Computed values

Crystal, Theory, Result
"I41md NbAs(001) on Pm-3m TmTl(100), fit 3", r²SCAN+rVV10, shortest interfacial contact distance 3.02 Å; ΔΦ (NbAs relative to TmTl) 0.893 eV
film of HfH2 (101) on TeO2 (101), r²SCAN+rVV10, shortest interfacial contact distance 1.91 Å; interfacial dipole shift -0.26 eV
Pm-3m ScAl3(100) on C2/c SrAl4O7(100), r²SCAN+rVV10, shortest interfacial contact distance 1.85 Å; interfacial dipole shift 2.15 eV
film of TiH2 (101) on Si (100), r²SCAN+rVV10, shortest interfacial contact distance 2.20 Å; interfacial dipole shift -0.63 eV
film of NiSi2 (111) on rhombohedral MoS2 (0001), r²SCAN+rVV10, shortest interfacial contact distance 2.75 Å; interfacial dipole shift -0.30 eV
I4/mcm Ta5Ge3(110) on P42/nmc HfO2(100), r²SCAN+rVV10, shortest interfacial contact distance 2.00 Å; interfacial dipole shift 1.21 eV
film of Pt (111) on Sb2Te3 (0001), r²SCAN+rVV10, shortest interfacial contact distance 2.53 Å; interfacial dipole shift 1.22 eV
film of NbAs (001) on CaZn2As2 (0001), r²SCAN+rVV10, shortest interfacial contact distance 2.57 Å